DFT results

* trigonal GaZnON (P3m1): DFT-r2SCAN cell volume (Z = 1) 46.24 Å³
* cubic barium cerium oxide: DFT-r2SCAN unit cell volume 87.61 Å³, number of formula units Z 1
* orthorhombic InK3F4 (Pmn21): DFT-r2SCAN volume of the unit cell (Z = 2) 312.2 Å³, volume per atom 19.51 Å³
* trigonal ZrInS2 (P-3m1): DFT-r2SCAN unit cell volume (4 atoms) 93.36 Å³
* orthorhombic HfO2 (hafnium dioxide) (Pca21): DFT-PBE unit-cell volume (Z = 4) 134.1 Å³
* rutile zinc(II) fluoride (P42/mnm): rVV10 unit cell volume 72.48 Å³, number of atoms in the cell 6
* trigonal In2TiHf3C2 (P3m1): DFT-r2SCAN volume of the conventional unit cell 135.8 Å³, number of formula units Z 1
* cubic AgTe3 (Im-3m): DFT-r2SCAN cell volume V (Z = 2) 228.4 Å³, volume per atom 28.55 Å³
* hexagonal CdHOBr (P63mc): AM05 conventional cell volume (8 atoms) 131.2 Å³
* hexagonal Bi3Au2 (P63/mmc): DFT-r2SCAN conventional cell volume (10 atoms) 274.6 Å³
* beta-MgPd3: MACE-MPA-0 (machine-learned potential) volume of the unit cell (Z = 1) 63.50 Å³, volume per atom 15.88 Å³
* cubic Si7C (P-43m): DFT-r2SCAN unit-cell volume 138.2 Å³, number of formula units Z 1
* orthorhombic CoB (cobalt monoboride) (Pnma): DFT-HSE06 conventional cell volume 59.33 Å³, number of atoms in the cell 8, volume per atom 7.416 Å³
* orthorhombic Mg2SnO4 (magnesium orthostannate) (Pnma): DFT-r2SCAN conventional cell volume (28 atoms) 326.2 Å³
* orthorhombic PtO2F (C2221): DFT-PBEsol (remark: doubtful) conventional cell volume (Z = 4) 218.1 Å³
* BaSrAs4 (Pm): r2SCAN+rVV10 cell volume (6 atoms) 162.4 Å³
* orthorhombic Hf3Ca4O10 (Pbca): DFT-HSE06 unit cell volume 894.2 Å³, number of formula units Z 4
* SrCa2NSb (P4/mmm): DFT (LDA) unit cell volume (5 atoms) 115.6 Å³
* bcc Fe (Im-3m): DFT (LDA) unit cell volume (2 atoms) 20.83 Å³
* Na4Au2AsP (Amm2): DFT-r2SCAN conventional cell volume 349.8 Å³, number of formula units Z 2
* rhombohedral Ti4C3N (R-3m): DFT-PBE unit cell volume (hexagonal axes) 240.1 Å³, number of atoms in the cell 24
* orthorhombic Cu2K2GeS4 (C222): DFT-HSE06 volume of the unit cell 393.1 Å³, number of atoms in the cell 18, volume per atom 21.84 Å³
* tetragonal rhenium disilicide: DFT-r2SCAN unit cell volume 78.18 Å³, number of formula units Z 2, volume per atom 13.03 Å³
* tetragonal Pd2CaP4 (I4/mmm): DFT-r2SCAN volume of the unit cell (14 atoms) 265.2 Å³, volume per atom 18.94 Å³